Calculated properties

With PBEsol, we obtain for Fe2ThH2 in P6/mmm (remark: another spin order may be lower) a net magnetic moment of 2.33 μB/formula unit.

With r²SCAN+rVV10, we obtain for ZnGaSbTe in Pmm2 a net magnetic moment of 0.00 μB/formula unit.

With r2SCAN, we obtain for In3AgY4 in Im-3m a magnetic moment of 0.00 μB/formula unit.

With r²SCAN+rVV10, we obtain for InCuBi2O6 in P-1 a net moment of 0.00 μB/formula unit.

Calculations on actinium oxide iodide in P4/nmm with r²SCAN+rVV10 yield a total magnetic moment of 0.00 μB/formula unit.

Calculations on Ta5W2 in R-3m with r²SCAN+rVV10 yield a magnetic moment of 0.00 μB/formula unit.

Calculations on Sr7SiN6 in Pbcn with r2SCAN yield a magnetic moment per formula unit of 0.00 μB.

Calculations on MgGe3Te4 in R-3m with r²SCAN+rVV10 yield a total magnetic moment of 0.00 μB/formula unit.

Calculations on CoPdCaP2 in F222 with PBEsol (remark: another spin order may be lower) yield a magnetic moment of 0.98 μB per formula unit.

With r2SCAN, we obtain for V2YSmO6 in P2_1/m (remark: 4f moments left out) a net moment of 0.00 μB/formula unit.

With r2SCAN, we obtain for OsCoTi2 in Fm-3m a magnetic moment of 1.0 μB per formula unit.

With r²SCAN+rVV10, we obtain for AlSbTe3 in R3m a total magnetic moment of 0.00 μB/formula unit.

With r2SCAN, we obtain for In3BiO6 in Ia-3 a net moment m per formula unit of 0.00 μB.

Calculations on CoHC5O4 in C2/m with r2SCAN yield a total magnetic moment per formula unit of 3.00 μB.

With PBEsol+SOC, we obtain for MnNaKH6 in F-43m (remark: another spin order may be lower) a net moment per formula unit of 3.00 μB.

Calculations on GeW3O8 in P3m1 with r2SCAN yield a magnetic moment of 0.00 μB/formula unit.